DFT results

Crystal & Symmetry & System & Theory & Remark & Result \\
\hline
BiNa$_3$O$_4$ & P2/c, No. 13 & - & r2SCAN & - & vibrational entropy S$_{vib}$ at T = 50 K 12.0 J/(mol K); vibrational entropy S$_{vib}$ at T = 100 K 45.6 J/(mol K); vibrational entropy S$_{vib}$ at T = 200 K 120.8 J/(mol K); vibrational entropy S$_{vib}$ at T = 298 K 182.4 J/(mol K); vibrational entropy S$_{vib}$ at T = 600 K 308.8 J/(mol K); vibrational entropy S$_{vib}$ at T = 1000 K 407.2 J/(mol K) \\
AlCu$_2$Y$_3$ & P4/mmm, No. 123 & - & r2SCAN & - & E_above_hull 31 meV per atom; cohesive energy 4.25 eV per atom; DOS(E$_F$) 0.61 per eV per atom; unrenormalised electronic heat capacity coefficient 8.64 mJ/(mol K²); D$_{calc}$ 5.37 g/cm³ \\
AlNiCuTi & F$\bar{4}$3m, No. 216 & - & PBEsol+DMFT & - & Sommerfeld coefficient γ 5.316 mJ/(mol K²) \\
BiCu$_5$Pd$_6$ & Cmmm, No. 65 & - & r2SCAN & - & E_above_hull 12 meV per atom; cohesive energy 4.01 eV per atom; DOS(E$_F$) 0.31 per eV per atom; unrenormalised electronic heat capacity coefficient 8.6 mJ/(mol K²); D$_{calc}$ 11.27 g/cm³; energy of formation including the spin-orbit interaction -0.129 eV per atom \\
Al$_2$AgLiNa$_4$F$_{12}$ & R3, No. 146 & - & a learned potential, harmonic, at constant volume, without any electrons' part, on a structure that the potential relaxed and DFT didn't & - & MLIP harmonic C$_V$(298 K) 414 J/(mol K) \\
Zn$_3$CoTi$_8$ & P4/mmm, No. 123 & +1.5% shear, axes [110] and [001] & PBEsol+DMFT & - & Sommerfeld coefficient γ 32.05 mJ/(mol K²) \\
PtGdSb & F$\bar{4}$3m, No. 216 & - & r2SCAN & - & vibrational entropy S$_{vib}$ at T = 50 K 18.0 J/(mol K); vibrational entropy S$_{vib}$ at T = 100 K 51.6 J/(mol K); vibrational entropy S$_{vib}$ at T = 200 K 97.5 J/(mol K); vibrational entropy S$_{vib}$ at T = 298 K 126.0 J/(mol K); vibrational entropy S$_{vib}$ at T = 600 K 177.6 J/(mol K); vibrational entropy S$_{vib}$ at T = 1000 K 215.7 J/(mol K) \\
amorphous Si:H (43 at.% H, density 1.769 g/cm³) & - & - & r2SCAN+rVV10 & a learned potential made the glass & phonon contribution to the entropy at 300 K 1.80 k_B per atom; ZPE 124 meV per atom \\